DFT results

At the r2SCAN+rVV10 level, the P6₃/mmc C(0001)/R3̄m Bi₂Se₃(0001) interface shows a shortest distance across of 3.65 Å and an interface dipole of -0.89 eV.